First-principles data

1. SrCaMgAsSb [Cmc21]: r²SCAN unit-cell volume (20 atoms) 592.2 Å³, volume per atom 29.61 Å³
2. Cs2SiClBr5 [I4mm]: PBEsol unit-cell volume 585.6 Å³, number of atoms in the cell 18
3. Cd2ZnS3 [P63mc]: PET-OMat-S (machine-learned potential) unit-cell volume 289.6 Å³, number of atoms in the cell 12
4. KYTe2 [R-3m]: HSE06 unit-cell volume (hexagonal axes, Z = 3) 427.9 Å³
5. HfGeSi4N8 [Pm]: SevenNet-l3i5+D3(BJ) (machine-learned potential) unit-cell volume (14 atoms) 165.1 Å³, volume per atom 11.79 Å³
6. HgTe [P63/mmc]: optB86b-vdW unit-cell volume 140.0 Å³, number of formula units Z 2
7. LaTiPt2Ge2 [P-3m1]: r²SCAN unit-cell volume 115.0 Å³, number of atoms in the cell 6, volume per atom 19.17 Å³
8. AgCuZnPbSe4 [I-4]: r²SCAN unit-cell volume (16 atoms) 407.4 Å³
9. MgZn2CdSTe3 [Pm]: HSE06 unit-cell volume 232.6 Å³, number of formula units Z 1
10. ThSnS3 [Pnma]: r2SCAN+rVV10 unit-cell volume (20 atoms) 501.2 Å³
11. HfAu2 [I4/mmm]: SCAN+rVV10 unit-cell volume 106.0 Å³, number of formula units Z 2
12. ordered CdSe0.5Te0.5 [P-4m2]: r²SCAN unit-cell volume 128.0 Å³, number of atoms in the cell 4
13. AmO2 [Fm-3m]: HSE06 unit-cell volume (Z = 4) 155.2 Å³
14. Ag2InGaTe4 [I-4]: r²SCAN unit-cell volume 518.1 Å³, number of formula units Z 2
15. U2Cr2C3 [C2/m]: r²SCAN unit-cell volume (Z = 2) 169.0 Å³
16. TiRhCu2Al8 [P422]: optB88-vdW unit-cell volume (12 atoms) 195.4 Å³, volume per atom 16.28 Å³
17. K3Hg2CdF9 [P-3m1]: r²SCAN unit-cell volume (Z = 1) 269.1 Å³
18. ordered Sn0.4Si0.6 [R-3m]: MACE-MPA-0 (machine-learned potential) unit-cell volume (hexagonal axes, 30 atoms) 779.0 Å³, volume per atom 25.97 Å³
19. Ta2O5 [Cmmm]: PBEsol unit-cell volume (Z = 2) 193.5 Å³
20. Mo2Ir [I4/mmm]: r2SCAN+SOC unit-cell volume (6 atoms) 91.21 Å³
21. Ru2RhAl3 [P4/mmm]: PBEsol unit-cell volume (6 atoms) 78.90 Å³
22. SrScF5 [P-1]: r²SCAN unit-cell volume 194.0 Å³, number of atoms in the cell 14, volume per atom 13.86 Å³
23. Co4NiAl5 [P4/m]: SevenNet-0 (machine-learned potential) unit-cell volume 117.1 Å³, number of formula units Z 1
24. YPt2Ge2 [P4/nmm]: r²SCAN unit-cell volume 184.4 Å³, number of formula units Z 2